1. BiSnGa$_{2}$ in P2$_{1}$/m, monoclinic: r2SCAN+rVV10 unscreened plasma energy of free electrons 7.79 eV, least unscreened plasma energy over polarisations 7.25 eV, lowest plasmon 13.68 eV, plasmonic quality −ε1/ε2 at 633 nm 2.2, sunlight absorbed by an opaque piece 14 %, daylight through a 10 nm film 18 %
2. MoWSnS$_{6}$ in P3m1, trigonal: SOGGA density of states within about 0.2 eV of the Fermi level 0.272 states/eV per atom
3. InAuRh$_{2}$ in P4/mmm, tetragonal: r2SCAN field gradient Vzz (Rh) -1.80 ×10²¹ V/m², field gradient's asymmetry (In) 0.00
4. BiCa$_{4}$SbI$_{2}$ in P2/m, monoclinic: HSE06 calculated band gap 1.6 eV
5. Sr4SbPBr2 in #119: LDA (remark: doubtful) static permittivity 15
6. Hf2Nb3Ge4 in Pnma: r2SCAN states at the Fermi level 0.40 per eV per atom
7. 2H-tungsten(IV) selenide, applied [11$\bar{2}$0]–[1$\bar{1}$00] shear of +1.2%: rVV10 lowest optical phonon at the zone centre (negative if imaginary) 20.51 cm⁻¹
8. rhombohedral Sb(0001) on top of tetragonal Bi$_{2}$O$_{2}$Se(103): r2SCAN+rVV10 with HSE06 band edges (remark: this method failed a lab check: a barrier's change between two metals on one substrate) electron barrier -0.162 eV, hole barrier 1.11 eV
9. AlSc$_{3}$Na$_{4}$Te$_{8}$ in R$\bar{3}$m, rhombohedral: r2SCAN+rVV10 electrons per atom (filled shells, Sc 3d) 1.6, electrons per atom (filled shells, Al 3p) 1.8, electrons per atom (filled shells, Te 5s) 1.8, band centre from the valence band top (filled shells, Te 5s) -10.70 eV, electrons per atom (filled shells, Te 5p) 4.8, band centre from the valence band top (filled shells, Te 5p) -2.22 eV
10. PbGa2HfCl8 in P2/m: r2SCAN+rVV10 field gradient Vzz (Hf) -19.6 ×10²¹ V/m², field gradient's asymmetry (Hf) 0.11, quadrupole coupling size (Hf) 1595 MHz, highest NQR line (Hf) 341 MHz
11. P-3m1 Ta2C(01-11) on Pnma SrHfO3(010): r2SCAN+rVV10 shortest distance across 2.03 Å, interface dipole 1.81 eV
12. amorphous Zr oxynitride with 45% N: r2SCAN+rVV10 (remark: a learned potential made the glass) mean Born charge (N) -3.49 e, mean Born charge (O) -2.82 e, mean Born charge (Zr) 5.10 e